At the r2SCAN with HSE06 band edges level, interstitial Zn in Zn2WO4 (space group C2/c) (remark: further charges may be stable) shows a transition level above valence band (+2/0) of 1.07 eV.
According to r2SCAN with HSE06 band edges, O vacancy in La3InO6 (space group Cmc21) (site 8b at 0.16 0.01 0.27) (remark: further charges may be stable) has a transition level above valence band (+2/+1) of 3.45 eV, a transition level below conduction band (+2/+1) of 0.83 eV, a transition level above valence band (+1/0) of 3.54 eV and a transition level below conduction band (+1/0) of 0.73 eV.
According to DFT-HSE06, S on Ge's site in Mg2GeS4 (space group Pnma) has a transition level above valence band (+2/0) of 1.43 eV, a transition level below conduction band (+2/0) of 2.06 eV, a transition level above valence band (0/-1) of 2.38 eV, a transition level below conduction band (0/-1) of 1.11 eV, a transition level above valence band (-1/-2) of 2.51 eV and a transition level below conduction band (-1/-2) of 0.99 eV.
According to r2SCAN with HSE06 band edges, substitutional Al on the Zn site (AlZn) in ordered Cd0.2Zn0.8O (space group No. 119) (crystallographic site 4e, x/a = 0, y/b = 0, z/c = 0.39) (remark: further charges may be stable) has a transition level above valence band (+1/0) of 1.86 eV and a transition level below conduction band (+1/0) of 0.02 eV.
At the DFT-HSE06 level, N on In's site in InN (space group F-43m) shows a transition level above valence band (+2/+1) of 0.45 eV, a transition level below conduction band (+2/+1) of 0.02 eV, a transition level above valence band (+1/0) of 0.47 eV and a transition level below conduction band (+1/0) of 0.00 eV.
At the DFT-HSE06 level, a Mo antisite on the La site (MoLa) in MoLa6O12 (space group No. 148) (remark: further charges may be stable) shows a transition level above valence band (+3/+2) of 2.72 eV, a transition level below conduction band (+3/+2) of 1.00 eV, a transition level above valence band (+2/+1) of 3.10 eV and a transition level below conduction band (+2/+1) of 0.63 eV.
At the DFT-HSE06 level, a vacant O site (VO) in amorphous O-Al-Si (25 at.% Al and 12.5 at.% Si, balance O) (site-averaged) (remark: this method failed its lab check; a learned potential made the glass; HSE06 spreads holes too much in silica) shows a transition level above valence band (-1/-2) of 5.21 eV, a transition level below conduction band (-1/-2) of 0.52 eV, a transition level above valence band (+2/0) of 3.40 eV, a transition level below conduction band (+2/0) of 2.33 eV, a transition level above valence band (0/-2) of 5.32 eV and a transition level below conduction band (0/-2) of 0.42 eV.
According to r2SCAN with HSE06 band edges, N on O's site in BaZnO2 (space group P3121) has a transition level above valence band (0/-1) of 2.21 eV and a transition level below conduction band (0/-1) of 1.73 eV.
According to DFT-HSE06, interstitial H in SrZr4(PO4)6 (space group R-3) has a transition level above valence band (+1/-1) of 4.74 eV and a transition level below conduction band (+1/-1) of 1.68 eV.
According to DFT-HSE06, the N–Cu complex (N_O–Cu_i) in monoclinic HfO2 (remark: N_O–Cu_i(+5) may not be converged) has a transition level above valence band (+5/+4) of 0.87 eV and a transition level below conduction band (+5/+4) of 4.82 eV.
At the r2SCAN+rVV10 with HSE06 band edges level, a Se antisite on the In site (SeIn) in In2Se3 (space group No. 44) shows a transition level above valence band (0/-1) of 0.47 eV and a transition level below conduction band (0/-1) of 0.66 eV.
At the r2SCAN+rVV10 with HSE06 band edges level, a vacant Cd site (VCd) in ordered Mg0.25Hg0.25Cd0.5S (space group No. 121) shows a transition level above valence band (+3/+2) of 0.05 eV, a transition level below conduction band (+3/+2) of 2.16 eV, a transition level above valence band (+2/0) of 0.78 eV, a transition level below conduction band (+2/0) of 1.43 eV, a transition level above valence band (-1/-2) of 1.16 eV and a transition level below conduction band (-1/-2) of 1.06 eV.
At the r2SCAN with HSE06 band edges level, substitutional N on the O site (NO) in CdK2O2 (space group No. 60) shows a transition level above valence band (+1/0) of 0.83 eV, a transition level below conduction band (+1/0) of 1.90 eV, a transition level above valence band (0/-1) of 2.31 eV and a transition level below conduction band (0/-1) of 0.41 eV.
According to DFT-HSE06, N on S's site in CuPt2S4 (space group P2/m) (site 4o at 0.28 0.27 0.23) has a transition level above valence band (0/-1) of 0.19 eV and a transition level below conduction band (0/-1) of 0.71 eV.
At the r2SCAN with HSE06 band edges level, Sb on Sn's site in La2SnS5 (space group Pbam) shows a transition level above valence band (+1/0) of 0.41 eV, a transition level below conduction band (+1/0) of 0.19 eV, a transition level above valence band (0/-1) of 0.53 eV and a transition level below conduction band (0/-1) of 0.06 eV.
At the r2SCAN with HSE06 band edges level, a Bi antisite on the Y site (BiY) in BiYO3 (space group No. 62) (remark: further charges may be stable) shows a transition level above valence band (+2/0) of 0.65 eV and a transition level below conduction band (+2/0) of 3.29 eV.